DFT results

tetragonal GdNiRuSi2 in I-4m2, no. 119 by SevenNet-l3i5 (machine-learned potential) -> unit cell volume (Z = 2) 161.3 Å³
monoclinic CdS4Se2Zn5 in Cm, no. 8 by PBEsol -> unit cell volume 504.5 Å³, number of formula units Z 2, volume per atom 21.02 Å³
nickeline (NiAs) in P63/mmc by LDA -> unit cell volume (4 atoms) 54.07 Å³, volume per atom 13.52 Å³
monoclinic ClInSc2Se4 in C2/m, no. 12 by PBEsol -> unit cell volume 341.6 Å³, number of formula units Z 2
CuGeNO in Pmc21 by mBEEF -> unit cell volume 107.5 Å³, number of formula units Z 2, volume per atom 13.43 Å³
orthorhombic CdCsMg3P3 in Pmm2, no. 25 by r²SCAN -> unit cell volume (Z = 1) 203.2 Å³
tetragonal CFe4Mn4 in I4/mmm, no. 139 by r²SCAN -> unit cell volume (18 atoms) 204.3 Å³
cubic AuCu7 in Fm-3m, no. 225 by OFR2 -> unit cell volume 389.4 Å³, number of atoms in the cell 32, volume per atom 12.17 Å³
orthorhombic Ag3InO2 in Cmce, no. 64 by LDA -> unit cell volume 423.9 Å³, number of formula units Z 4
ZrTaC2 in I41/amd by r²SCAN -> unit cell volume 191.5 Å³, number of atoms in the cell 16, volume per atom 11.97 Å³
triclinic Mo2NbNi3Ru3W3 in P-1, no. 2 by HSE06 -> unit cell volume (12 atoms) 165.8 Å³
monoclinic AsBi4BrSe3Te in Cm, no. 8 by PBE+D3(BJ) -> unit cell volume 590.7 Å³, number of formula units Z 2, volume per atom 29.54 Å³
orthorhombic Ag2O5Si2 in Ccc2, no. 37 by r²SCAN -> unit cell volume (Z = 4) 522.0 Å³, volume per atom 14.50 Å³
hexagonal OZr3 in P6322, no. 182 by PBEsol -> unit cell volume (8 atoms) 139.4 Å³
rhombohedral B2HgO6Ti in R-3, no. 148 by MACE-MPA-0 (machine-learned potential) -> unit cell volume (hexagonal axes, Z = 3) 326.6 Å³
LiAuCl4 in C2/c by r2SCAN+rVV10 -> unit cell volume 546.7 Å³, number of atoms in the cell 24, volume per atom 22.78 Å³
monoclinic STaTe3W in Pm, no. 6 by PBEsol -> unit cell volume (12 atoms) 285.4 Å³
La5Pd2Au in I4/mcm by r²SCAN -> unit cell volume (Z = 4) 908.8 Å³, volume per atom 28.40 Å³
Al9In3N2 in P-3m1 by r²SCAN -> unit cell volume 242.8 Å³, number of formula units Z 1
tetragonal Ag2BaMgSr2 in I4mm, no. 107 by HISS -> unit cell volume 839.2 Å³, number of formula units Z 4
monoclinic Au6CuIn2 in C2/m, no. 12 by PBEsol -> unit cell volume 312.4 Å³, number of atoms in the cell 18
hcp Ag in P63/mmc, no. 194 by vdW-DF-cx -> unit cell volume 34.28 Å³, number of atoms in the cell 2
orthorhombic Pt5Zn in Cmmm, no. 65 by BLYP -> unit cell volume 195.1 Å³, number of atoms in the cell 12
orthorhombic Se in Cmme, no. 67 by r2SCAN+D3(BJ)+SOC -> unit cell volume (8 atoms) 237.4 Å³